Calculated properties

Calculations on BP in Fmm2 with rVV10 yield a unit-cell volume of 135.1 Å³ and a number of formula units Z of 4.
With r2SCAN, we obtain for LaPd5CuSn in P4/mmm a cell volume (8 atoms) of 136.3 Å³.
Calculations on MgCdHgS3 in Imm2 with PET-MAD-S 1.6 (machine-learned potential) yield a cell volume V (Z = 2) of 296.3 Å³.
Calculations on HfZr3Se8 in Pmmm with SevenNet-l3i5 (machine-learned potential) yield a unit cell volume (12 atoms) of 283.0 Å³.
Calculations on MnPtS2O8 in C2/m with PBEsol yield a cell volume V of 299.9 Å³, a number of formula units Z of 2 and a volume per atom of 12.50 Å³.
Calculations on Pb2Hg2Se3Te in P3m1 with HSE06 yield a cell volume of 284.7 Å³, a number of atoms in the cell of 8 and a volume per atom of 35.58 Å³.
Calculations on WMo2Mn in Imm2 with HSE06 yield a conventional cell volume (Z = 2) of 114.6 Å³.
Calculations on Mg5Zn in Pmma with r2SCAN yield a volume of the unit cell (12 atoms) of 251.8 Å³.
Calculations on C18H16FNO in P21 with r²SCAN+rVV10 yield a unit-cell volume (74 atoms) of 674.1 Å³ and a volume per atom of 9.110 Å³.
Calculations on AgAc2O4 in I4/mmm with r²SCAN+rVV10 yield a unit-cell volume of 224.3 Å³ and a number of atoms in the cell of 14.
Calculations on VWO4 in I41md with PBEsol yield a unit-cell volume (24 atoms) of 248.6 Å³ and a volume per atom of 10.36 Å³.
Calculations on Pd5TlSb in P4/mmm with PET-OMAD-S (machine-learned potential) yield a unit cell volume of 120.5 Å³ and a number of atoms in the cell of 7.
Calculations on LaYAl2O6 in Imm2 with HSE06 yield a unit-cell volume of 210.0 Å³, a number of formula units Z of 2 and a volume per atom of 10.50 Å³.
With r2SCAN, we obtain for YTh3C2As2 in R3m a unit cell volume (hexagonal axes) of 540.5 Å³ and a number of formula units Z of 3.
Calculations on Mg2CrRuO6 in R3 with r²SCAN+U yield a unit cell volume (hexagonal axes, 30 atoms) of 301.8 Å³.
Calculations on Hf3VP4 in P3m1 with r2SCAN yield a conventional cell volume (Z = 1) of 138.0 Å³.